Simulation summary

Ti4O7 (tetratitanium heptoxide) [P-1, no. 2]
functional: AM05
μ_spin(Ti): 0.18 μ_B